| crystal | symmetry | theory | result |
|---|---|---|---|
| SnZnO2 | P3m1 | PBE | volume of the conventional unit cell (Z = 2) 131.7 Å³; volume per atom 16.46 Å³ |
| TaNbWC2 | P2/m | PBEsol | volume of the conventional unit cell (10 atoms) 121.7 Å³ |
| TlAsF6 | R-3 | r2SCAN | unit cell volume (hexagonal axes) 363.7 Å³; number of atoms in the cell 24 |
| MgZnGeSiO6 | R3 | PBE+D3(BJ) | conventional cell volume (hexagonal axes) 287.5 Å³; number of formula units Z 3; volume per atom 9.583 Å³ |